First-principles data

europium(III) oxyiodide (EuOI) (space group No. 129) by PBEsol with Hubbard-I f levels => calculated electronic gap Eg in the Hubbard-I treatment, where it is closed or a 4f state defines it 2.6 eV